{"compound": "RbNa2TeH", "space_group": "P4/mmm", "method": "MACE-MPA-0 (machine-learned potential)", "Hill shear modulus [GPa]": 11.85, "Hill-averaged Young's modulus [GPa]": 30.53, "elastic stiffness constant C11 [GPa]": 41.50, "elastic stiffness constant C12 [GPa]": 30.11, "elastic stiffness constant C13 [GPa]": 6.33, "elastic stiffness constant C33 [GPa]": 49.43}
{"compound": "LaSbO4", "space_group": "I41/a", "method": "DFT (r2SCAN)", "Hill shear modulus [GPa]": 39.17, "Hill-averaged Young's modulus [GPa]": 106.1, "elastic stiffness constant C11 [GPa]": 201.9, "elastic stiffness constant C12 [GPa]": 117.7, "elastic stiffness constant C13 [GPa]": 75.38}
{"compound": "LaCuBi2", "space_group": "P4/nmm", "method": "hybrid DFT (HSE06)", "Hill shear modulus [GPa]": 29.28, "Hill-averaged Young's modulus [GPa]": 75.77, "elastic stiffness constant C11 [GPa]": 107.4, "elastic stiffness constant C12 [GPa]": 37.33, "elastic stiffness constant C13 [GPa]": 49.65, "elastic stiffness constant C33 [GPa]": 70.17}
{"compound": "Sc3Bi2S", "space_group": "Immm", "method": "PET-OMAD-S (machine-learned potential)", "Hill shear modulus [GPa]": 23.17, "Hill-averaged Young's modulus [GPa]": 62.72, "Hill-averaged Poisson ratio": 0.354, "polycrystalline longitudinal sound velocity [km/s]": 3.817, "transverse wave speed cT in a polycrystalline solid [km/s]": 1.815, "ΘD (elastic) [K]": 213.7}
{"compound": "ZrRh2Li", "space_group": "P4/mmm", "method": "PET-OMat-S (machine-learned potential)", "Hill shear modulus [GPa]": 55.59, "Hill-averaged Young's modulus [GPa]": 147.1, "elastic stiffness constant C11 [GPa]": 192.8, "elastic stiffness constant C12 [GPa]": 93.14, "elastic stiffness constant C13 [GPa]": 119.5, "elastic stiffness constant C33 [GPa]": 198.7}
{"compound": "VFe2ZnN", "space_group": "P4/mmm", "method": "MACE-MPA-0 (machine-learned potential)", "remark": "not the ground state", "Hill shear modulus [GPa]": 75.76, "Hill-averaged Young's modulus [GPa]": 199.7, "elastic stiffness constant C11 [GPa]": 278.1, "elastic stiffness constant C12 [GPa]": 129.2, "elastic stiffness constant C13 [GPa]": 108.9, "elastic stiffness constant C33 [GPa]": 408.1}
{"compound": "AgCdAsO4", "space_group": "I-4", "method": "MACE-MPA-0 (machine-learned potential)", "Hill shear modulus [GPa]": 12.47, "Hill-averaged Young's modulus [GPa]": 33.28, "elastic stiffness constant C11 [GPa]": 53.29, "elastic stiffness constant C12 [GPa]": 37.67, "elastic stiffness constant C13 [GPa]": 24.13, "elastic stiffness constant C33 [GPa]": 36.79}
{"compound": "ScAgIn2", "space_group": "Fm-3m", "method": "hybrid DFT (HSE06)", "Hill shear modulus [GPa]": 19.07, "Hill-averaged Young's modulus [GPa]": 52.19, "elastic stiffness constant C11 [GPa]": 87.83, "elastic stiffness constant C12 [GPa]": 55.39, "elastic stiffness constant C44 [GPa]": 21.24, "Hill-averaged Poisson ratio": 0.369}
{"compound": "AgZnSbO4", "space_group": "I-4", "method": "DFT-PBEsol", "Hill shear modulus [GPa]": 10.83, "Hill-averaged Young's modulus [GPa]": 29.76, "elastic stiffness constant C11 [GPa]": 67.84, "elastic stiffness constant C12 [GPa]": 55.80, "elastic stiffness constant C13 [GPa]": 36.75, "elastic stiffness constant C33 [GPa]": 32.39}
{"compound": "Zr3Ni3Ge2Si", "space_group": "P-62m", "method": "MACE-MPA-0 (machine-learned potential)", "Hill shear modulus [GPa]": 80.20, "Hill-averaged Young's modulus [GPa]": 206.6, "elastic stiffness constant C11 [GPa]": 234.7, "elastic stiffness constant C12 [GPa]": 117.7, "elastic stiffness constant C13 [GPa]": 125.2, "elastic stiffness constant C33 [GPa]": 260.6}
{"compound": "COTe", "space_group": "R3m", "method": "vdW-DF2", "Hill shear modulus [GPa]": 3.59, "Hill-averaged Young's modulus [GPa]": 9.19, "elastic stiffness constant C11 [GPa]": 9.35, "elastic stiffness constant C12 [GPa]": 3.84, "elastic stiffness constant C13 [GPa]": 2.34}
{"compound": "Y2RuZnC", "space_group": "P4/mmm", "method": "PET-OMat-S (machine-learned potential)", "Hill shear modulus [GPa]": 56.99, "Hill-averaged Young's modulus [GPa]": 144.9, "elastic stiffness constant C11 [GPa]": 202.7, "elastic stiffness constant C12 [GPa]": 24.74, "elastic stiffness constant C13 [GPa]": 45.57, "elastic stiffness constant C33 [GPa]": 353.2}